First-principles data

## Cr<sub>3</sub>(P<sub>2</sub>O<sub>7</sub>)<sub>2</sub> [P-1, triclinic]
r²SCAN+U results
energy above hull (E<sub>hull</sub>): 95 meV atom⁻¹
density: 3.42 g/cm³

## C10H22Cl2CuN2 [C2]
r²SCAN+rVV10 results
energy above hull (E<sub>hull</sub>): 134 meV atom⁻¹
energy of cohesion: 4.13 eV atom⁻¹
density: 1.64 g/cm³

## Rb<sub>4</sub>SnS<sub>4</sub> [P-43n, cubic]
r²SCAN+rVV10 results
energy above hull (E<sub>hull</sub>): 0.0 meV atom⁻¹
energy of cohesion: 3.37 eV atom⁻¹
density: 3.23 g/cm³
formation energy with SOC: -1.249 eV atom⁻¹

## RbPu2Br7 [Cmmm]
r²SCAN+rVV10 results
energy above hull (E<sub>hull</sub>): 73 meV atom⁻¹
energy of cohesion: 3.76 eV atom⁻¹
density: 4.98 g/cm³
formation energy with SOC: -1.875 eV atom⁻¹

## LiAcBe2H8 [P-3]
DFT (r2SCAN) results
energy above hull (E<sub>hull</sub>): 13 meV atom⁻¹
energy of cohesion: 3.00 eV atom⁻¹
density: 3.44 g/cm³
formation energy with SOC: -0.382 eV atom⁻¹

## ordered ReTe<sub>0.5</sub>Se<sub>0.5</sub>S [P-1, triclinic]
r²SCAN+rVV10 results
energy above hull (E<sub>hull</sub>): 39 meV atom⁻¹
energy of cohesion: 5.03 eV atom⁻¹
density: 8.47 g/cm³
formation energy with SOC: -0.440 eV atom⁻¹

## Rb<sub>3</sub>Tb<sub>2</sub>TmTe<sub>6</sub> [C2/m, monoclinic]
r²SCAN+rVV10 results
remark: 4f levels left out
energy above hull (E<sub>hull</sub>): 0.0 meV atom⁻¹
density: 5.72 g/cm³

## La4C2S [R-3m]
r²SCAN+rVV10 results
energy above hull (E<sub>hull</sub>): 34 meV atom⁻¹
energy of cohesion: 5.92 eV atom⁻¹
density: 5.64 g/cm³

## CsYBe<sub>2</sub>Cl<sub>8</sub> [R-3, rhombohedral]
r²SCAN+rVV10 results
energy above hull (E<sub>hull</sub>): 28 meV atom⁻¹
energy of cohesion: 4.11 eV atom⁻¹
density: 2.88 g/cm³

## zincblende CdS [F-43m, cubic]
DFT (r2SCAN) results
energy above hull (E<sub>hull</sub>): 0.0 meV atom⁻¹
energy of cohesion: 2.82 eV atom⁻¹
density: 4.72 g/cm³
measured: density 4.82 g/cm³ (cubic); CdS (P63mc): cohesive energy 538 kJ/mol (heats of formation)

## C<sub>4</sub>H<sub>6</sub>CuN<sub>6</sub>Na<sub>2</sub>O<sub>4</sub> [P2/c, monoclinic]
r²SCAN+rVV10 results
energy above hull (E<sub>hull</sub>): 264 meV atom⁻¹
energy of cohesion: 4.47 eV atom⁻¹
density: 2.12 g/cm³

## C<sub>10</sub>H<sub>10</sub>Ag<sub>3</sub>N<sub>3</sub>O<sub>12</sub>S<sub>2</sub> [Pc, monoclinic]
r²SCAN+rVV10 results
energy above hull (E<sub>hull</sub>): 316 meV atom⁻¹
energy of cohesion: 4.61 eV atom⁻¹
density: 2.96 g/cm³